DFT results

Crystal	Space group	Method	Remark	Result	measured
Ta78Ni22 glass	-	r2SCAN	a learned potential made the glass; some cells are partly ordered	Fermi-level density of states 0.84 per eV per atom; unrenormalized Sommerfeld coefficient γ 2.4 ×10⁻⁴ k_B/K per atom	-
Ni56Y36Si8 glass	-	r2SCAN	a learned potential made the glass	Fermi-level density of states 0.67 per eV per atom; unrenormalized Sommerfeld coefficient γ 1.9 ×10⁻⁴ k_B/K per atom	-
amorphous Zr72Ti18N10	-	r2SCAN	a learned potential made the glass; some cells are partly ordered	Fermi-level density of states 1 per eV per atom; unrenormalized Sommerfeld coefficient γ 2.9 ×10⁻⁴ k_B/K per atom	-
amorphous Ta56Au35Ti9	-	r2SCAN	a learned potential made the glass; some cells are partly ordered	Fermi-level density of states 0.74 per eV per atom; unrenormalized Sommerfeld coefficient γ 2.0 ×10⁻⁴ k_B/K per atom	-
Sm3Os	No. 62	r2SCAN	4f levels left out	DOS(E_F) 0.74 per eV per atom; bare electronic specific heat coefficient γ 7.04 mJ/(mol K²); crystallographic density D_x 9.42 g/cm3; N(E_F) including spin-orbit coupling 0.76 per eV per atom	-
bcc dysprosium (Dy)	-	r2SCAN	-	DOS(E_F) 2.20 per eV per atom; bare electronic specific heat coefficient γ 5.18 mJ/(mol K²); crystallographic density D_x 8.44 g/cm3	density 8.23 g/cm³ (β bcc, 1654 K); Dy (P63/mmc): Sommerfeld coefficient 4.5 mJ/(mol K²)
Er2Mg	No. 139	r2SCAN	-	DOS(E_F) 0.71 per eV per atom; bare electronic specific heat coefficient γ 5.01 mJ/(mol K²); crystallographic density D_x 7.00 g/cm3; total magnetic moment μ_tot excluding 4f electrons 1.06 μB per formula unit	-
Ni50Al29B12Si9 glass	-	r2SCAN	a learned potential made the glass; some cells are partly ordered	Fermi-level density of states 0.34 per eV per atom; unrenormalized Sommerfeld coefficient γ 0.96 ×10⁻⁴ k_B/K per atom	-
amorphous N42W41Si17	-	r2SCAN	a learned potential made the glass	Fermi-level density of states 0.28 per eV per atom; unrenormalized Sommerfeld coefficient γ 0.79 ×10⁻⁴ k_B/K per atom	-
Ni65Ti35 glass	-	r2SCAN	a learned potential made the glass; some cells are partly ordered	Fermi-level density of states 0.76 per eV per atom; unrenormalized Sommerfeld coefficient γ 2.2 ×10⁻⁴ k_B/K per atom	-
amorphous Zr51La20Ta19Cu10	-	r2SCAN	a learned potential made the glass; the alloy has partly unmixed	Fermi-level density of states 1.1 per eV per atom; unrenormalized Sommerfeld coefficient γ 3.1 ×10⁻⁴ k_B/K per atom	-
DyNpPo4	No. 44	r2SCAN+rVV10	4f levels left out	DOS(E_F) 0.40 per eV per atom; bare electronic specific heat coefficient γ 5.64 mJ/(mol K²); crystallographic density D_x 10.24 g/cm3; total magnetic moment μ_tot excluding 4f electrons 3.69 μB per formula unit; N(E_F) including spin-orbit coupling 0.56 per eV per atom	-
Cs2NaPuAt6	No. 225	r2SCAN+rVV10	-	DOS(E_F) 1.05 per eV per atom; bare electronic specific heat coefficient γ 24.7 mJ/(mol K²); crystallographic density D_x 6.02 g/cm3; heat of formation with spin-orbit effects included -1.216 eV per atom	-
Ba2AmMoO6	No. 12	r2SCAN+U	-	DOS(E_F) 0.03 per eV per atom; bare electronic specific heat coefficient γ 0.8 mJ/(mol K²); crystallographic density D_x 7.67 g/cm3; heat of formation with spin-orbit effects included -2.920 eV per atom	-
Mo54B30Ti10W6 glass	-	r2SCAN	a learned potential made the glass	Fermi-level density of states 0.55 per eV per atom; unrenormalized Sommerfeld coefficient γ 1.6 ×10⁻⁴ k_B/K per atom	-
amorphous Ta60Si20N20	-	r2SCAN	a learned potential made the glass; some cells are partly ordered	Fermi-level density of states 0.42 per eV per atom; unrenormalized Sommerfeld coefficient γ 1.19 ×10⁻⁴ k_B/K per atom	-
Nb0.7Si0.3 glass	-	r2SCAN	a learned potential made the glass	Fermi-level density of states 0.61 per eV per atom; unrenormalized Sommerfeld coefficient γ 1.7 ×10⁻⁴ k_B/K per atom	-
Ti70Ca24W6 glass	-	r2SCAN	a learned potential made the glass; the alloy has partly unmixed	Fermi-level density of states 1.2 per eV per atom; unrenormalized Sommerfeld coefficient γ 3.4 ×10⁻⁴ k_B/K per atom	-
Ni57Zr35Si8 glass	-	r2SCAN	a learned potential made the glass	Fermi-level density of states 0.69 per eV per atom; unrenormalized Sommerfeld coefficient γ 1.9 ×10⁻⁴ k_B/K per atom	-
amorphous Ti47Zr27Ni26	-	r2SCAN	a learned potential made the glass	Fermi-level density of states 1.1 per eV per atom; unrenormalized Sommerfeld coefficient γ 3.0 ×10⁻⁴ k_B/K per atom	-
Ta71Ni18Ti11 glass	-	r2SCAN	a learned potential made the glass	Fermi-level density of states 0.87 per eV per atom; unrenormalized Sommerfeld coefficient γ 2.5 ×10⁻⁴ k_B/K per atom	-
Mg0.7Cu0.3 glass	-	r2SCAN	a learned potential made the glass	Fermi-level density of states 0.28 per eV per atom; unrenormalized Sommerfeld coefficient γ 0.78 ×10⁻⁴ k_B/K per atom	-
Cu0.75La0.25 glass	-	r2SCAN	a learned potential made the glass	Fermi-level density of states 0.54 per eV per atom; unrenormalized Sommerfeld coefficient γ 1.6 ×10⁻⁴ k_B/K per atom	-
SmRh	Pm-3m	r2SCAN	-	DOS(E_F) 0.57 per eV per atom; bare electronic specific heat coefficient γ 2.70 mJ/(mol K²); crystallographic density D_x 10 g/cm3	-